DFT results

When Li₄SrSb₂ in R3̄m (sheared by +3% between the [11̄00] and [0001] axes) is calculated with r²SCAN, the lowest optical phonon at the zone centre (negative if imaginary) is 66.55 cm⁻¹.
We ran r²SCAN on the (001) surface of CaMoO4 in C2/m (ending in 2 O over Ca, from the bulk band edges) and found that its surface ionization energy is 7.4 eV.
We ran r2SCAN+rVV10 shifted to the HSE06 gap on Sr₂CaSb₂ in P3̄m1 and found that its refractive index at long wavelengths is 2.98, its electronic permittivity is 8.90, its refractive index at 589 nm is 3.58, its birefringence at long wavelengths is 0.093, its birefringence at 589 nm is 0.085 and its onset of direct absorption at 1 per μm is 1.49 eV.
We ran r²SCAN on Sr₃Ni₂Ge₄ in C2/m and found that its permittivity at 633 nm (ε1) is -0.36 and its permittivity at 633 nm (ε2) is 11.
When SrRhC2 in Amm2 is calculated with r²SCAN, the unscreened plasma energy of free electrons is 3.37 eV, the least unscreened plasma energy over polarisations is 0.30 eV, the lowest plasmon is 1.11 eV, the interband onset is 1.26 eV, the width of clear window above plasmon is 0.15 eV and the sunlight absorbed by an opaque piece is 58 %.
When Pb₃Hg₅S₆Se₂ in P3m1 is calculated with r²SCAN, the volume is 30 Å³ per atom.
When V₂MoCo in P4/mmm is calculated with r²SCAN, the states at the Fermi level is 0.66 per eV per atom.
We ran r²SCAN on La2ScPt3Al4 in P-4m2 and found that its absorption of a small sphere in water (400 to 700 nm) is 22 μm²/μm³ and its absorption of a small sphere in water (700 to 1350 nm) is 6.0 μm²/μm³.
When valence-band holes in SrBiF₅ in C2/c is calculated with HSE06 + SOC, the Seebeck coefficient at 600 K (doping 1e+18 per cm³) is 687 μV/K, the Seebeck coefficient at 600 K (doping 1e+19 per cm³) is 489 μV/K, the Seebeck coefficient at 600 K (doping 1e+20 per cm³) is 290 μV/K and the Seebeck coefficient at 600 K (doping 1e+21 per cm³) is 99 μV/K.
We ran r2SCAN+rVV10 on Ag2CdGeTe2Se2 in C2 and found that its energy of formation is -0.2 eV per atom.
We ran r2SCAN+rVV10 on AcBi₂ in Cmce and found that its net moment is 0.0 μB per atom.
We ran r2SCAN + SOC on CsMnMo₂O₈ in C2/m and found that its magnetic anisotropy constant is 0.65 MJ/m³ and its magnetic anisotropy energy is 0.93 meV per magnetic atom.
When TaV₂ in Cmcm is calculated with PET-OMAD-S (machine-learned potential), the lowest optical phonon at the zone centre (negative if imaginary) is 99.72 cm⁻¹.
When RbCu2H3 in Cmcm is calculated with r2SCAN shifted to the HSE06 gap, the refractive index at 589 nm (along a) is 2.25, the refractive index at 589 nm (along b) is 1.96 and the refractive index at 589 nm (along c) is 2.59.
When Ga4As3P in P-43m is calculated with the RPA on formation and cohesion (on r2SCAN's orbitals) (remark: from grey As), the formation energy by the RPA is -0.45 eV per atom.
We ran r²SCAN on ZnCrIrO₆ in P4₂nm and found that its calculated band gap with spin-orbit coupling is 0.00 eV.